First-principles data

[r2SCAN+U] MnSnO(PO4) (P-1): magnetic moment per formula unit = 0.00 μB
[r2SCAN] hexagonal Al7Cd3B12 (P-6m2): magnetic moment per formula unit = 0.00 μB
[r2SCAN] tetragonal Pd2CaP2 (I4/mmm): magnetic moment per formula unit = 0.00 μB
[r2SCAN] orthorhombic Pu2HgLiO8 (Cmmm): magnetic moment per formula unit = 3.0 μB
[r2SCAN] TiCu2 (I4/mmm): magnetic moment per formula unit = 0.00 μB
[r2SCAN] monoclinic Zr2Hf5N2 (C2/m): magnetic moment per formula unit = 0.00 μB
[r2SCAN] V2Bi (I4/mmm): magnetic moment per formula unit = 0.00 μB
[r2SCAN] trigonal Ti3NiZn2O9 (P-3) (remark: the magnetic order is undecided): magnetic moment per formula unit = 2.00 μB
[r2SCAN+U] orthorhombic CoBr2 (Ibam): magnetic moment per formula unit = 0.00 μB
[r2SCAN+rVV10] Ba3SiO5 (I4/mcm): magnetic moment per formula unit = 0.00 μB
[r2SCAN+D4] tetragonal WSeF4 (I4mm): magnetic moment per formula unit = 0.00 μB
[optB86b-vdW] monoclinic RuO4 (C2/c): magnetic moment per formula unit = 0.00 μB
[HSE06+D3(BJ)] triclinic Rh2BaF12 (P-1) (remark: other calculations of this phase find no net moment): magnetic moment per formula unit = 4.00 μB
[r2SCAN] monoclinic NiMgLi3O2F3 (P2/m): magnetic moment per formula unit = 0.00 μB
[r2SCAN+U] orthorhombic Fe6Ba2O11 (Pnnm): magnetic moment per formula unit = 0.00 μB
[PBEsol] cubic Pd2NaH (Fd-3m): magnetic moment per formula unit = 0.00 μB